DFT results

1. LiSbZn (F4̄3m, No. 216): DFT (r2SCAN) hole Frohlich coupling 0.303, hole polaron binding 8.6 meV, hole polaron mass 0.29 m_e, mean longitudinal polar phonon 28 meV
2. AgLaO₃ (Pbcm, No. 57): DFT (r2SCAN) hole Frohlich coupling 2.86, hole polaron binding 137 meV, hole polaron mass 4.3 m_e